DFT results

r²SCAN+U+rVV10 gives the (100) surface of CsTi2Cl7 (space group P21/m) (ending in Cs over Cl, from the bulk band edges) an E_vac − E_CBM of 3.66 eV. r2SCAN gives BaCuP₃Si₂(010) surface (space group P2₁/m) (BaCuP-terminated, with SiP beneath, from the bulk band edges) an E_vac − E_CBM of 2.94 eV. HSE06 predicts that the (0001) surface of BiHfSbO6 (space group P-31c) (ending in half a plane of Bi over 3 O, from the bulk band edges) has an E_vac − E_CBM of 2.43 eV. HSE06 predicts that BiCa₄OSb(101) surface (space group I4mm) (CaO-terminated, with Ca beneath, from the bulk band edges) has an E_vac − E_CBM of 1.02 eV. HSE06+D3 predicts that a 2D form of Pt₂Se₆Sn (space group P3̄1m) (2-layer slab) has an E_vac − E_CBM of 4.24 eV. HSE06 predicts that BaPt₂S₃(001) surface (space group P4₁2₁2) (terminated by S (out of BaS₃), with 2 Pt beneath, from the bulk band edges) has an E_vac − E_CBM of 4.11 eV. HSE06 predicts that BaMo₂O₈Zn(101̄0) surface (space group P3̄m1) (terminated by O (out of MoO₂), with MoO (out of MoO₂) and 2 O beneath, from the bulk band edges) has an E_vac − E_CBM of 4.10 eV. HSE06 gives potassium fluorotitanate(011̄1) surface (space group P3̄m1) (terminated by 2 F, with F beneath, from the bulk band edges) an E_vac − E_CBM of 3.41 eV. r2SCAN predicts that potassium nitrate(112̄0) surface (space group R3m) (O-terminated, with KNO beneath, from the bulk band edges) has an E_vac − E_CBM of 2.91 eV. r2SCAN predicts that the (001) surface of RhAsS (space group Pca21) (ending in S over Rh, from the bulk band edges) has an E_vac − E_CBM of 4.32 eV. r2SCAN gives Hf₃O₁₀Sr₄(001) surface (space group I4/mmm) (O-terminated, with Sr beneath, from the bulk band edges) an E_vac − E_CBM of 0.45 eV. TASK gives CdHg₂STe₂(010) surface (space group Cmc2₁) (t_film = 7.7 Å) an E_vac − E_CBM of 3.71 eV. r2SCAN predicts that copper cobalt tin selenide(112) surface (space group I4̄2m) (terminated by 2.5 Se (out of 3 Se), with Se beneath, from the bulk band edges) has an E_vac − E_CBM of 5.47 eV. HSE06 predicts that N₂Sr₂Zn(001) surface (space group I4/mmm) (Sr-terminated, with N beneath, from the bulk band edges) (remark: The ionisation energy lies outside the usual range, so it may be wrong) has an E_vac − E_CBM of 0.46 eV. HSE06 gives InIrO₆Sr₂(010) surface (space group P2₁/c) (O-terminated, with O beneath, from the bulk band edges) an E_vac − E_CBM of 4.39 eV. HSE06 predicts that the (100) surface of CaFeTi2O6 (space group P42/nmc) (ending in 3 O over O, from the bulk band edges) has an E_vac − E_CBM of 3.99 eV. HSE06 gives O₆Ru₂Zn(101) surface (space group P4₂/mnm) (t_film = 8.1 Å) (remark: doubtful) an E_vac − E_CBM of 6.66 eV. r2SCAN gives H₇LiMg₂Ru(101̄1) surface (space group P6₃/mmc) (terminated by MgH₃ (out of LiMgH₃), with H (out of MgH₂), Ru, MgH (out of MgH₂) and LiMgH₃ beneath, from the bulk band edges) an E_vac − E_CBM of 2.16 eV. r2SCAN predicts that CuF₁₁NaZr₂(010) surface (space group P1̄) (F-terminated, with F beneath, from the bulk band edges) has an E_vac − E_CBM of 6.86 eV. r2SCAN predicts that the (11-1) surface of AgSCN (space group C2/c) (ending in S over AgC, from the bulk band edges) has an E_vac − E_CBM of 3.06 eV. r2SCAN gives Al₁₀Ge₂O₁₉(110) surface (space group Cmc2₁) (AlO₂-terminated, with AlO, AlO₂ and AlO₂ beneath, from the bulk band edges) an E_vac − E_CBM of 3.93 eV. r2SCAN gives MgO₃Pd(101̄1) surface (space group R3c) (O-terminated, with Pd, O and Mg beneath, from the bulk band edges) an E_vac − E_CBM of 5.79 eV. Experiment gives Se (P3121) a surface electron affinity of 3.7 eV. r²SCAN+rVV10 gives the (10-10) surface of trigonal Se (space group P3121) (ending in Se over Se and Se, from the bulk band edges) an E_vac − E_CBM of 4.19 eV. HSE06 predicts that zinc tin antimonide(110) surface (space group I4̄2d) (Sb-terminated, with ZnSn beneath, from the bulk band edges) has an E_vac − E_CBM of 4.20 eV. r2SCAN predicts that the (100) surface of YOF (space group Pnma) (ending in O over Y, from the bulk band edges) has an E_vac − E_CBM of -0.14 eV. HSE06 gives InNi₂O₆Sb(112̄0) surface (space group R3) (O-terminated, with O, O and Ni₂InSb beneath, from the bulk band edges) an E_vac − E_CBM of 5.13 eV. optB88-vdW gives a sheet of LaTlI an E_vac − E_CBM of 3.90 eV. r2SCAN predicts that Li₄O₅Se(100) surface (space group C2/c) (Li-terminated, with O and Li beneath, from the bulk band edges) has an E_vac − E_CBM of 2.35 eV. HSE06 gives O₇WY₃(001) surface (space group C222₁) (terminated by 2 O, with YW beneath, from the bulk band edges) an E_vac − E_CBM of 3.04 eV. HSE06 predicts that a slab cut parallel to the (112̄0) plane of CF₂Y₂ (around 7 Å in thickness, indices relative to the ordered structure's axes, outermost Y exchanged for Bi) has an E_vac − E_CBM of 2.58 eV. HSE06 gives CsPdRbS₂(100) surface (space group Imm2) (t_film = 11.0 Å) an E_vac − E_CBM of 1.54 eV. r2SCAN predicts that the (001) surface of ZnWO4 (space group P21/c) (ending in O over O and ZnW, from the bulk band edges) has an E_vac − E_CBM of 6.33 eV.